Simulation summary

## MgTa$_{3}$H$_{8}$ (Pm-3m)
r²SCAN results
theoretical density: 10.26 g cm⁻³
decomposition energy (negative if stable): 107 meV atom⁻¹
cohesive energy (E$_{coh}$): 3.77 eV per atom
DOS at E$_{F}$: 0.52 per eV per atom

## Mn$_{7}$As$_{8}$ (P-3m1)
r²SCAN results
theoretical density: 6.11 g cm⁻³
decomposition energy (negative if stable): 31 meV atom⁻¹
cohesive energy (E$_{coh}$): 3.42 eV per atom
DOS at E$_{F}$: 0.40 per eV per atom

## AgTaCl$_{7}$ (P-1)
r²SCAN results
theoretical density: 3.42 g cm⁻³
decomposition energy (negative if stable): 10 meV atom⁻¹
cohesive energy (E$_{coh}$): 3.44 eV per atom

## LaPtGe (I4$_{1}$md)
r²SCAN results
theoretical density: 9.76 g cm⁻³
cohesive energy (E$_{coh}$): 5.70 eV per atom
DOS at E$_{F}$: 0.57 per eV per atom

## MgMn$_{2}$Ru (F-43m)
r²SCAN results
theoretical density: 6.59 g cm⁻³
cohesive energy (E$_{coh}$): 3.66 eV per atom
DOS at E$_{F}$: 0.35 per eV per atom

## YHSe (P-6m2)
r²SCAN results
theoretical density: 5.61 g cm⁻³
decomposition energy (negative if stable): -89 meV atom⁻¹
cohesive energy (E$_{coh}$): 4.66 eV per atom

## TiMo (Pm-3m)
PBEsol results
theoretical density: 7.814 g cm⁻³
average distance from each atom to its closest neighbor: 2.708 Å
unit cell dimension a: 3.127 Å
Mo-site bond length averaged over the 8 nearest neighbours: 2.708 Å

## Cu$_{2}$HfO$_{4}$ (I4$_{1}$/a)
r²SCAN results
theoretical density: 8.72 g cm⁻³
decomposition energy (negative if stable): 42 meV atom⁻¹
cohesive energy (E$_{coh}$): 5.66 eV per atom

## Sc$_{2}$V$_{3}$Si$_{4}$ (P4$_{1}$2$_{1}$2)
r²SCAN results
theoretical density: 4.42 g cm⁻³
decomposition energy (negative if stable): -44 meV atom⁻¹
cohesive energy (E$_{coh}$): 5.31 eV per atom
DOS at E$_{F}$: 0.42 per eV per atom

## tetragonal Mg$_{2}$CoH$_{5}$
r²SCAN results
theoretical density: 2.93 g cm⁻³
decomposition energy (negative if stable): -66 meV atom⁻¹
cohesive energy (E$_{coh}$): 2.78 eV per atom
experiment: density 2.882 g/cm³

## rhombohedral PbZrO$_{3}$ (R3m)
LDA results
theoretical density: 8.13 g cm⁻³
experiment: PbZrO3 (Pbam): density 8.3 g/cm³

## Cs$_{2}$AgF$_{5}$ (P4/mmm)
r²SCAN results
theoretical density: 4.28 g cm⁻³
decomposition energy (negative if stable): 7 meV atom⁻¹
cohesive energy (E$_{coh}$): 3.26 eV per atom